DFT results

HSE06 predicts that Li$_2$B$_4$O$_7$ (space group I4$_1$cd, #110) has a unit-cell volume of 963.0 Å³ and a number of formula units Z of 8.
HSEsol predicts that Zr5Co (space group P4/mmm) has a volume of the unit cell of 120.3 Å³, a number of formula units Z of 1 and a volume per atom of 20.05 Å³.
PET-OMat-S (machine-learned potential) gives Ti2GaC MAX phase (space group P63/mmc) a unit cell volume of 110.6 Å³, a number of atoms in the cell of 8 and a volume per atom of 13.83 Å³.
BEEF-vdW gives GdSH (space group P4/nmm, #129) a unit cell volume of 97.38 Å³ and a number of formula units Z of 2.
LDA predicts that Cu$_2$Zr$_8$InMg (space group I4/mmm, #139) has a cell volume V of 472.3 Å³ and a number of formula units Z of 2.
PET-OMat-S (machine-learned potential) gives WNbB$_2$ (space group Pmc2$_1$, #26) a volume of the unit cell of 87.95 Å³, a number of formula units Z of 2 and a volume per atom of 10.99 Å³.
HSE06 gives YAl<sub>6</sub>BN<sub>8</sub> (space group P3m1, trigonal) a conventional cell volume (16 atoms) of 170.4 Å³.
PBE gives SnSiC$_2$ (space group P$\bar{4}$m2, #115) a cell volume of 52.70 Å³ and a number of formula units Z of 1.
PET-MAD-S 1.6 (machine-learned potential) predicts that Al$_3$B$_5$N$_4$P$_4$ (space group Cm, #8) has a unit-cell volume (Z = 2) of 381.5 Å³.
r²SCAN gives Sc$_2$Fe$_2$CSn$_2$ (space group C2/m, #12) a volume of the conventional unit cell of 240.8 Å³, a number of formula units Z of 2 and a volume per atom of 17.20 Å³.
PET-OMat-S (machine-learned potential) predicts that La$_2$Cu$_2$GeSn (space group P$\bar{6}$m2, #187) has a unit cell volume (6 atoms) of 141.8 Å³.
PBEsol gives ordered AlAs$_{0.5}$Sb$_{0.5}$ (space group P3m1, #156) a unit cell volume of 104.1 Å³ and a number of atoms in the cell of 4.
vdW-DF-cx predicts that SnW4S3Se7 (space group P3m1) has a cell volume (Z = 1) of 303.3 Å³ and a volume per atom of 20.22 Å³.
PBEsol predicts that GeSiC (space group Ima2, #46) has a unit-cell volume (12 atoms) of 162.1 Å³.
r²SCAN gives rammelsbergite (NiAs$_2$) (space group Pnnm, #58) a unit cell volume of 97.56 Å³, a number of formula units Z of 2 and a volume per atom of 16.26 Å³.
HSE06 predicts that Mg2TiS4 (space group Cmm2) has a volume of the conventional unit cell (14 atoms) of 270.8 Å³.
r²SCAN gives AuSb$_2$P (space group Cm, #8) a cell volume V of 185.1 Å³ and a number of atoms in the cell of 8.
r²SCAN gives CuBC$_4$N$_4$ (space group P$\bar{4}$3m, #215) a cell volume V of 156.3 Å³ and a number of atoms in the cell of 10.
r²SCAN gives ScCa$_2$SbO$_6$ (space group P2$_1$/c, #14) a unit cell volume (Z = 2) of 243.4 Å³ and a volume per atom of 12.17 Å³.
PBEsol predicts that MgO (space group F$\bar{4}$3m, #216) has a unit cell volume (Z = 4) of 96.08 Å³ and a volume per atom of 12.01 Å³.
r²SCAN predicts that In4B3P6Sb (space group R3m) has a cell volume V (hexagonal axes, Z = 3) of 862.7 Å³.
MACE-MPA-0 (machine-learned potential) gives In3P2Sb (space group I-4m2) a volume of the unit cell of 354.7 Å³ and a number of formula units Z of 2.
PBEsol gives RuRh2In (space group Fm-3m) a unit cell volume (16 atoms) of 243.9 Å³.
PET-MAD-S 1.6 (machine-learned potential) gives TaHfN$_2$ (space group R3m, #160) a unit cell volume (hexagonal axes) of 166.8 Å³ and a number of formula units Z of 3.
r²SCAN+rVV10 gives Au$_2$K$_3$RbAs$_2$ (space group Pm, #6) a unit cell volume (8 atoms) of 235.8 Å³.
MACE-MPA-0 (machine-learned potential) gives AlZn$_2$Au$_4$ (space group I4/mmm, #139) a volume of the conventional unit cell (14 atoms) of 246.3 Å³.
r²SCAN gives Pd$_6$LuCaGe (space group P2$_1$/m, #11) a volume of the unit cell (Z = 2) of 317.3 Å³.
r²SCAN gives NbSb2 (space group C2/m) a unit cell volume of 274.6 Å³ and a number of atoms in the cell of 12.
PBEsol gives CoPt2Zn (space group P4mm) a unit cell volume (Z = 1) of 53.73 Å³.
MACE-MPA-0 (machine-learned potential) gives ScHgIn<sub>2</sub> (space group P4/mmm, tetragonal) a unit cell volume (Z = 1) of 91.34 Å³.
HSE06 gives HfZrMoCu (space group P4mm) a unit cell volume of 72.02 Å³, a number of formula units Z of 1 and a volume per atom of 18.01 Å³.
r²SCAN gives WTiCN (space group P2/m) a conventional cell volume of 79.82 Å³ and a number of atoms in the cell of 8.